[rev-vdW-DF2] NbS4Ta (P-6m2): unit-cell volume (6 atoms) = 113.2 Å³
[r²SCAN] O6Pb2ScTa (Amm2): conventional cell volume (20 atoms) = 276.4 Å³, volume per atom = 13.82 Å³
[PET-MAD-S 1.6 (machine-learned potential)] C2S5SeTl4 (C2): volume of the conventional unit cell (24 atoms) = 618.1 Å³
[r²SCAN] CoGeIrMn (F-43m): conventional cell volume (Z = 4) = 207.9 Å³
[PET-MAD-S 1.6 (machine-learned potential)] MgGeN2 (R3m): cell volume V (hexagonal axes, Z = 3) = 143.3 Å³, volume per atom = 11.94 Å³
[r²SCAN] thorium diantimonide (P4/nmm): conventional cell volume (Z = 2) = 178.8 Å³
[GGA-PBEsol] NO2PbTa (P4/mmm): unit cell volume (Z = 1) = 66.20 Å³, volume per atom = 13.24 Å³
[GGA-PBEsol] CoNiRu4Ta2 (P4/mmm): cell volume = 107.9 Å³, number of atoms in the cell = 8
[PET-OMAD-S (machine-learned potential)] sodium gallate (R3m): conventional cell volume (hexagonal axes) = 126.0 Å³, number of formula units Z = 3, volume per atom = 10.50 Å³
[r²SCAN] MgZn2O3 (Pmm2): cell volume (12 atoms) = 141.6 Å³
[GGA-PBEsol] Be2HgZnTe4 (P3m1): volume of the conventional unit cell (8 atoms) = 211.0 Å³, volume per atom = 26.38 Å³
[optB88-vdW] FrMgI3 (P63/mmc): unit cell volume (Z = 2) = 411.0 Å³
[GGA-PBEsol] zinc orthovanadate (P-1): volume of the unit cell = 159.9 Å³, number of atoms in the cell = 13
[r²SCAN] Li2NpO6Zr (R3): unit cell volume (hexagonal axes) = 350.4 Å³, number of formula units Z = 3, volume per atom = 11.68 Å³
[GGA-PBE] SSeTe4Y4 (Imm2): unit cell volume = 703.9 Å³, number of formula units Z = 2, volume per atom = 35.19 Å³
[optB88-vdW] hexagonal nickel(II) telluride: cell volume V (Z = 2) = 75.18 Å³
[r²SCAN] MoNiSn (P63/mmc): unit cell volume = 92.18 Å³, number of atoms in the cell = 6
[SevenNet-l3i5 (machine-learned potential)] yttrium niobate (Imm2): volume of the conventional unit cell = 271.6 Å³, number of formula units Z = 2
[r²SCAN] AuLaO2 (P63/mmc): unit cell volume (Z = 2) = 155.1 Å³
[SevenNet-0 (machine-learned potential)] GeSeO (P31): unit-cell volume = 203.9 Å³, number of atoms in the cell = 9
[GGA-PBEsol] Cu2GaTe4Y (P2/m): unit-cell volume (Z = 1) = 209.3 Å³
[GGA-PBEsol] Br3GaRb (C2/m): cell volume V (20 atoms) = 720.2 Å³
[r²SCAN] B4O12Th3 (I-43d): conventional cell volume = 886.2 Å³, number of atoms in the cell = 76
[r2SCAN+U] LiTl2PuF6 (Pmmn): unit cell volume (20 atoms) = 354.4 Å³
[r2SCAN+rVV10] MgRhTlZr (F-43m): unit-cell volume (16 atoms) = 301.0 Å³
[r2SCAN0] YbPO4 (I41/amd): unit cell volume (24 atoms) = 275.0 Å³
[HSE] NiSnF6 (R-3): volume of the unit cell (hexagonal axes) = 335.3 Å³, number of atoms in the cell = 24
[r²SCAN] AlRh2Sc8 (Imm2): unit-cell volume (22 atoms) = 461.1 Å³
[GGA-PBE] Hg4MgS5 (R3m): cell volume (hexagonal axes, 30 atoms) = 785.9 Å³
[MACE-MPA-0+D3(BJ) (machine-learned potential)] HfSnSi2O8 (Imm2): unit cell volume = 243.2 Å³, number of formula units Z = 2
[r2SCAN+rVV10] zircon-type lutetium orthovanadate: cell volume V (Z = 4) = 303.1 Å³
[r²SCAN] KPdSe2 (R-3m): unit cell volume (hexagonal axes) = 2169 Å³, number of formula units Z = 18, volume per atom = 30.12 Å³